DFT results

## LiWN2 [P63/mmc]
r2SCAN results
net moment per formula unit: 0.51 μB

## AgBiS$_{2}$ [P3$_{1}$21, trigonal]
r2SCAN results
net moment per formula unit: 0.00 μB

## Mn$_{11}$NiP$_{23}$N [P1, triclinic]
r2SCAN results
remark: the magnetic order is undecided
net moment per formula unit: 4.15 μB

## GdBeC$_{2}$ [P4$_{2}$/mbc, tetragonal]
r2SCAN results
remark: the magnetic order is undecided
net moment per formula unit: 0.00 μB

## BaCu$_{4}$O$_{5}$ [P4/m, tetragonal]
r2SCAN results
net moment per formula unit: 0.00 μB

## Nb$_{6}$InSi [Pmna, orthorhombic]
r2SCAN results
net moment per formula unit: 0.00 μB

## MgGeP$_{2}$ [I-42d, tetragonal]
r2SCAN results
net moment per formula unit: 0.00 μB

## HfZr$_{2}$N [C222$_{1}$, orthorhombic]
r2SCAN results
net moment per formula unit: 0.00 μB

## CsNbN2 [I-42d]
r2SCAN+rVV10 results
net moment per formula unit: 0.00 μB

## BaTiV$_{2}$O$_{6}$ [Cmc2$_{1}$, orthorhombic]
r2SCAN+U results
net moment per formula unit: 0.00 μB

## Y4Os3Ga5 [Amm2]
PBE results
net moment per formula unit: 0.00 μB

## V$_{5}$Sb$_{4}$ [I4/m, tetragonal]
r2SCAN results
net moment per formula unit: 5.75 μB

## LuMgPt [P-62m, hexagonal]
r2SCAN results
net moment per formula unit: 0.00 μB

## hexagonal Laves phase Mn2Co3Ge [P63/mmc]
PBEsol results
net moment per formula unit: 9.91 μB

## Mn$_{3}$Co$_{2}$PtRu$_{2}$ [Fmm2, orthorhombic]
PBEsol results
remark: not the ground state
net moment per formula unit: 0.00 μB

## W8ReAl2Si6 [I4mm]
r2SCAN results
net moment per formula unit: 0.00 μB

## ScAsTe [Pnma, orthorhombic]
rev-vdW-DF2 results
net moment per formula unit: 0.00 μB

## VRh [Pm-3m, cubic]
MS2 results
net moment per formula unit: 1.82 μB

## SrFeB [P4/nmm, tetragonal]
PBEsol results
remark: other calculations of this phase find no net moment
net moment per formula unit: 0.81 μB

## Sc$_{3}$TaN$_{4}$ [Pm-3m, cubic]
r2SCAN results
net moment per formula unit: 0.00 μB

## Ba$_{2}$CoMnO$_{6}$ [C2/m, monoclinic]
r2SCAN+U results
net moment per formula unit: 0.00 μB

## Er$_{2}$Pt [Fm-3m, cubic]
r2SCAN results
remark: 4f moments left out
net moment per formula unit: 0.00 μB

## Y$_{3}$Fe$_{2}$Si$_{3}$ [Cmcm, orthorhombic]
r2SCAN results
net moment per formula unit: 0.00 μB

## Na$_{2}$CrV$_{2}$O$_{8}$ [Pba2, orthorhombic]
r2SCAN results
remark: another spin order may be lower
net moment per formula unit: 2.00 μB